Computed values

DFT-r2SCAN run on Sc2MgNbC in P4/mmm finished: carbon electric field gradient (Vzz) = -1.23 ×10²¹ V/m², C quadrupolar asymmetry parameter ηQ = 0.00